Compound  Symmetry  System  Theory  Result
BaZn<sub>2</sub>Sb<sub>2</sub>  Pnma, no. 62  -  r²SCAN+rVV10  convex hull distance ΔE<sub>hull</sub> 0.0 meV/atom; cohesive energy per atom 2.90 eV/atom; density 6.21 g/cm^3; formation energy per atom including spin-orbit coupling -0.667 eV/atom
(0001) 2H-niobium disulfide surface  -  -  r²SCAN+rVV10  E<sub>vac</sub> − E<sub>VBM</sub> 6.30 eV
RbSrI<sub>2</sub>Br  P4/mmm, no. 123  -  r²SCAN shifted to the HSE06 gap+SOC  n(0) 1.73; electronic part of the relative permittivity (ε<sub>el</sub>) 3.00; n(589 nm) 1.78; optical anisotropy Δn in the long-wavelength limit 0.025; birefringence Δn at 589 nm 0.030; V-number 24
BaCd<sub>2</sub>  Imma, no. 74  La replacing Ba (La<sub>Ba</sub>), 1/8 substitution  vdW-DF-cx  electronic density of states near the Fermi level (within about 0.4 eV) 0.789 states/eV per atom